[r2SCAN+rVV10] bilayer of MgPSe3: out-of-plane interlayer force constant per unit area = 43.1 GPa/nm, tangential stiffness = 13.2 GPa/nm, spacing between the closest atomic planes of the two layers = 3.34 Å
[r2SCAN+rVV10] bilayer of TaRuTe4: out-of-plane interlayer force constant per unit area = 43.7 GPa/nm, tangential stiffness = 19.4 GPa/nm, spacing between the closest atomic planes of the two layers = 2.779 Å
[r2SCAN+rVV10] bilayer of TiSe3: out-of-plane interlayer force constant per unit area = 62.9 GPa/nm, tangential stiffness = 15.2 GPa/nm, spacing between the closest atomic planes of the two layers = 3.189 Å